{"formula": "V2Ga5Al", "sg": "P4/mmm", "xc": "r²SCAN", "formation energy [eV per atom]": -0.2}
{"formula": "Ge3Pd3PtSi", "sg": "#6", "case": "biaxially strained by -1% in the (001) plane", "xc": "PET-MAD-S 1.6 (machine-learned potential)", "energy relative to the unstrained cell [meV/atom]": 1.936, "mean in-plane stress, positive in tension [GPa]": -1.961}
{"formula": "trirutile-type F6FeLiMg", "sg": "#102", "xc": "GGA-PBE", "density [g/cm³]": 3.26, "energy above competing phases [meV/atom]": 10, "cohesive energy [eV/atom]": 4.47}
{"formula": "AgAl2Ti", "sg": "#123", "xc": "GGA-PBE", "density of states within about 0.2 eV of the Fermi level [states/eV per atom]": 0.487, "mean Fermi velocity [10⁵ m/s]": 4.532}